{"formula": "tetragonal In₂Nb", "sg": "P4/nmm", "xc": "r2SCAN", "net magnetic moment [μB/formula unit]": 0.00}
{"formula": "hexagonal CrGdGe₃", "sg": "P6₃/mmc", "xc": "r2SCAN", "net magnetic moment [μB/formula unit]": 0.00}
{"formula": "orthorhombic CdNiO₄Rh", "sg": "Imma", "xc": "r²SCAN+U", "net magnetic moment [μB/formula unit]": 1.00}
{"formula": "In2O2ICl", "sg": "Pmm2", "xc": "r²SCAN+rVV10", "net magnetic moment [μB/formula unit]": 0.00}
{"formula": "cubic CaF₆MnRb₂", "sg": "Fm3̄m", "xc": "r²SCAN+U", "net magnetic moment [μB/formula unit]": 5.0}
{"formula": "monoclinic GdP₅", "sg": "P2₁/m", "xc": "PBEsol", "remark": "other calculations of this phase find no net moment", "net magnetic moment [μB/formula unit]": 6.99}
{"formula": "Mn4H5", "sg": "P-42m", "xc": "PBE", "remark": "another spin order may be lower", "net magnetic moment [μB/formula unit]": 11.80}
{"formula": "YGeTe", "sg": "P4/nmm", "xc": "optB86b-vdW", "net magnetic moment [μB/formula unit]": 0.00}
{"formula": "monoclinic CrHf₂N₃", "sg": "C2/c", "xc": "PBEsol", "remark": "another spin order may be lower", "net magnetic moment [μB/formula unit]": 1.99}
{"formula": "triclinic O₁₉P₅RbV₃", "sg": "P1", "xc": "r2SCAN", "remark": "another spin order may be lower", "net magnetic moment [μB/formula unit]": 1.01}
{"formula": "triclinic Hf₂In₂P₂Se₁₂", "sg": "P1̄", "xc": "r²SCAN+rVV10", "net magnetic moment [μB/formula unit]": 0.00}
{"formula": "orthorhombic Ir₂P₂Sr", "sg": "Pnma", "xc": "r²SCAN+rVV10", "net magnetic moment [μB/formula unit]": 0.00}
{"formula": "tetragonal Ca₂Fe₂O₅", "sg": "P4/mmm", "xc": "r²SCAN+U", "net magnetic moment [μB/formula unit]": 0.00}
{"formula": "InSe", "sg": "I-42d", "xc": "r2SCAN", "net magnetic moment [μB/formula unit]": 0.00}
{"formula": "tetragonal AlC₂Th₂", "sg": "I4/mmm", "xc": "r2SCAN", "net magnetic moment [μB/formula unit]": 0.00}
{"formula": "cubic Co₄GaTi", "sg": "F4̄3m", "xc": "LDA", "net magnetic moment [μB/formula unit]": 0.00}
{"formula": "trigonal RhTe₄Zr", "sg": "P3̄m1", "xc": "r²SCAN+rVV10", "net magnetic moment [μB/formula unit]": 0.00}
{"formula": "orthorhombic Ac₃Bi₂Te", "sg": "Immm", "xc": "r²SCAN+rVV10", "net magnetic moment [μB/formula unit]": 0.00}
{"formula": "monoclinic Cd₁₅O₈TcTe₈", "sg": "C2", "xc": "r2SCAN", "remark": "the magnetic order is undecided", "net magnetic moment [μB/formula unit]": 2.92}
{"formula": "hexagonal AgMnO₂", "sg": "P6₃/mmc", "xc": "LDA+U", "remark": "another spin order may be lower", "net magnetic moment [μB/formula unit]": 4.0}
{"formula": "orthorhombic Cr₂N₅Nb₂Ru", "sg": "Imm2", "xc": "PBEsol", "remark": "another spin order may be lower", "net magnetic moment [μB/formula unit]": 4.56}
{"formula": "KNi6N2", "sg": "Fd-3m", "xc": "r²SCAN+rVV10", "net magnetic moment [μB/formula unit]": 0.00}
{"formula": "monoclinic CoFePd₄", "sg": "Cm", "xc": "PBEsol", "remark": "another spin order may be lower", "net magnetic moment [μB/formula unit]": 6.30}
{"formula": "monoclinic Ge₄Sc₅", "sg": "C2/m", "xc": "r2SCAN", "net magnetic moment [μB/formula unit]": 1.01}